[r2SCAN+rVV10 with HSE06 band edges] In1 Sb1 Se1 (space group Pm), As substitutional on Se (AsSe), 1a (0.6, 0, 0.86): (0/-1) acceptor level above the valence band = 0.12 eV, (0/-1) acceptor level below the conduction band = 1.24 eV
[HSE06] Mg1 O6 Pd1 Pt2 (space group Cmmm), interstitial Mg (Mg(i)) (remark: further charges may be stable): (+2/+1) double donor level above the valence band = 1.56 eV, (+2/+1) double donor level below the conduction band = 0.61 eV
[DD-RSH-CAM] Hf2 N2 Se1 (space group P6_3/mmc), H interstitial (H(i)): (+1/-1) transition level above the valence band = 1.11 eV, (+1/-1) transition level below the conduction band = 0.44 eV
[r2SCAN+rVV10 with HSE06 band edges] HfSe3 (space group P21/m), Sb on Se's site, site 2e at 0.61 0.25 0.83: (+2/+1) double donor level above the valence band = 0.13 eV, (+2/+1) double donor level below the conduction band = 0.82 eV, (+1/0) donor level above the valence band = 0.33 eV, (+1/0) donor level below the conduction band = 0.61 eV, (0/-1) acceptor level above the valence band = 0.75 eV, (0/-1) acceptor level below the conduction band = 0.19 eV
[DD-RSH-CAM] CaGeO3 perovskite (space group Pnma), Ca on Ge's site (remark: further charges may be stable): (-1/-2) double acceptor level above the valence band = 2.07 eV, (-1/-2) double acceptor level below the conduction band = 3.10 eV
[HSE06] wurtzite BeO (space group P6_3mc), Li-H pair (Li(Be)–H(i)): (+1/0) donor level above the valence band = 0.13 eV, (+1/0) donor level below the conduction band = 9.45 eV, (0/-2) transition level above the valence band = 6.31 eV, (0/-2) transition level below the conduction band = 3.27 eV
[HSE06] monoclinic ZrO2 (space group P2_1/c), N-Si pair (NO–SiZr) (remark: N_O–Si_Zr(+5) can rearrange into a lower defect; N_O–Si_Zr(+5) may not be converged; N_O–Si_Zr(+4) has rearranged away from the named sites): (+5/+4) transition level above the valence band = 0.64 eV, (+5/+4) transition level below the conduction band = 4.56 eV
[DD-RSH-CAM] As2 Ga2 O7 Sr1 (space group R32), Si substitutional on Ga (SiGa) (remark: The perfect crystal gains by a distortion that a defect or a carrier set off in another calculation, so it is probably unstable at 0 K, and these numbers are for the undistorted form): (+1/0) donor level above the valence band = 5.39 eV, (+1/0) donor level below the conduction band = 1.70 eV
[r2SCAN+rVV10 with HSE06 band edges] ordered Mg0.5Cd0.5Se (space group P-4m2), Mg vacancy (VMg): (-1/-2) double acceptor level above the valence band = 1.54 eV, (-1/-2) double acceptor level below the conduction band = 0.95 eV
[r2SCAN with HSE06 band edges] As4 Be1 Sn2 Zn1 (space group I-4), Zn vacancy (VZn) (remark: further charges may be stable): (+2/+1) double donor level above the valence band = 0.02 eV, (+2/+1) double donor level below the conduction band = 1.13 eV, (+1/0) donor level above the valence band = 0.27 eV, (+1/0) donor level below the conduction band = 0.88 eV, (0/-2) transition level above the valence band = 0.29 eV, (0/-2) transition level below the conduction band = 0.86 eV
[PBE0] N2 O1 Si2 (space group Cmc2_1), Al-Al pair (AlSi–AlSi): (+1/0) donor level above the valence band = 0.39 eV, (0/-1) acceptor level above the valence band = 1.11 eV, (-1/-2) double acceptor level above the valence band = 2.41 eV
[r2SCAN with HSE06 band edges] Ba1 N2 O2 Si2 (space group Pbcn), F substitutional on O (FO) (remark: further charges may be stable): (+1/-1) transition level above the valence band = 4.35 eV, (+1/-1) transition level below the conduction band = 0.09 eV